First-principles data

crystal & space group & system & method & mean-field T_N from exchange constants fitted to magnetic orderings [K] \\
\hline
TiVBr2Cl2 & No. 13 & transition: Néel & r²SCAN+U+rVV10 fit to orders, mean field & 545 \\
AlCr3O6 & No. 3 & transition: Néel & r²SCAN+U fit to orders, mean field & 268 \\
Sr2NiO2Cl2 & No. 139 & transition: Néel & r²SCAN+U fit to orders, mean field & 353 \\
KBiFe2O5 & No. 123 & transition: Néel & r²SCAN+U fit to orders, mean field & 1073 \\